Computed values

SnO₂ (tin dioxide) (C2/m, monoclinic); N12; volume of the conventional unit cell (Z = 6): 229.7 Å³; volume per atom: 12.76 Å³
ordered AuCl₀.₈Br₀.₂ (I4/mmm, tetragonal); r²SCAN (remark: doubtful: it relaxed to a cell whose proportions differ from the given one's by over 8%); volume of the conventional unit cell (20 atoms): 513.4 Å³; volume per atom: 25.67 Å³
Ga₂Nb₄O₁₃ (C2/m, monoclinic); r²SCAN; volume of the conventional unit cell: 494.4 Å³; number of formula units Z: 2; volume per atom: 13.01 Å³
Nb8Au (I4/mmm); HSE06; volume of the conventional unit cell (18 atoms): 319.5 Å³
Hf3TaV2 (P4mm); PBEsol; volume of the conventional unit cell: 107.8 Å³; number of atoms in the cell: 6
SrAu₂ (P6/mmm, hexagonal); PBE; volume of the conventional unit cell (Z = 1): 78.55 Å³
ScAlO₃ (scandium aluminate) (R3c, rhombohedral); PBE; volume of the conventional unit cell (hexagonal axes): 301.5 Å³; number of formula units Z: 6
BaPtSi₂P (I4mm, tetragonal); PBEsol; volume of the conventional unit cell: 189.0 Å³; number of formula units Z: 2
ordered PbS₀.₂₅Se₀.₅Te₀.₂₅ (Cmmm, orthorhombic); LDA; volume of the conventional unit cell (16 atoms): 455.9 Å³
inverse spinel Mg2SnO4 (Imma); rigid-ion Morse (force field); volume of the conventional unit cell: 325.7 Å³; number of formula units Z: 4
GeS₃ (P3̄m1, trigonal); r2SCAN+rVV10; volume of the conventional unit cell: 173.0 Å³; number of atoms in the cell: 8
Pt₃TeO₆ (R3, rhombohedral); PBEsol; volume of the conventional unit cell (hexagonal axes, 30 atoms): 389.8 Å³
WMo2AlN4 (P3m1); MACE-MPA-0 (machine-learned potential); volume of the conventional unit cell: 92.08 Å³; number of formula units Z: 1
Co₂NiSn (F4̄3m, cubic); r²SCAN (remark: doubtful); volume of the conventional unit cell: 208.5 Å³; number of formula units Z: 4
tetragonal perovskite barium zirconium sulfide; N12; volume of the conventional unit cell: 480.9 Å³; number of formula units Z: 4; volume per atom: 24.04 Å³
ZnCd2STe2 (I-4m2); PBEsol; volume of the conventional unit cell (12 atoms): 345.7 Å³
Ca₂MgAl₃ (R3̄m, rhombohedral); r2SCAN+D3(BJ)-ATM; volume of the conventional unit cell (hexagonal axes): 401.5 Å³; number of formula units Z: 3; volume per atom: 22.30 Å³
ordered NbReS₃.₅Te₀.₅ (Pm, monoclinic); HSE06+D3(BJ); volume of the conventional unit cell (12 atoms): 214.1 Å³; volume per atom: 17.84 Å³
Gd₂Au₂Al₆Si₃ (I4mm, tetragonal); PBE+U; volume of the conventional unit cell: 488.8 Å³; number of formula units Z: 2
CsAgC₂ (P4₂/mmc, tetragonal); r²SCAN; volume of the conventional unit cell (Z = 2): 242.1 Å³
Ta₂Co₃Au₂ (R3̄m, rhombohedral); PBEsol; volume of the conventional unit cell (hexagonal axes, Z = 3): 305.5 Å³
cubic boron arsenide (F4̄3m, cubic); PBEsol; volume of the conventional unit cell: 109.1 Å³; number of atoms in the cell: 8
In₄As₃Sb (R3m, rhombohedral); rev-vdW-DF2; volume of the conventional unit cell (hexagonal axes): 753.2 Å³; number of formula units Z: 3
InGaN₂ (P3m1, trigonal); PET-MAD-S 1.6 (machine-learned potential); volume of the conventional unit cell: 107.5 Å³; number of formula units Z: 2
ordered Hf₀.₅Ti₀.₅O₂ (P2/c, monoclinic); r²SCAN; volume of the conventional unit cell (12 atoms): 132.8 Å³
FeNi₃ (I4/mmm, tetragonal); SevenNet-l3i5 (machine-learned potential); volume of the conventional unit cell (Z = 2): 87.68 Å³
EuPtGe3 (I4mm); PBEsol; volume of the conventional unit cell: 196.0 Å³; number of atoms in the cell: 10; volume per atom: 19.60 Å³
HgHfPd (P4/nmm, tetragonal); r²SCAN; volume of the conventional unit cell: 116.2 Å³; number of atoms in the cell: 6
Ag₂GeS₃ (Cmc2₁, orthorhombic); r2SCAN+rVV10; volume of the conventional unit cell (Z = 4): 527.0 Å³; volume per atom: 21.96 Å³
Ge (germanium) (Ia3̄, cubic); PET-MAD-S 1.6 (machine-learned potential); volume of the conventional unit cell: 339.3 Å³; number of atoms in the cell: 16
YZr₂Pt₂AuSb₄ (Cc, monoclinic); r²SCAN; volume of the conventional unit cell (Z = 4): 883.6 Å³
Sc₂C (discandium carbide) (R3̄m, rhombohedral); PET-OMat-S (machine-learned potential); volume of the conventional unit cell (hexagonal axes): 160.2 Å³; number of atoms in the cell: 9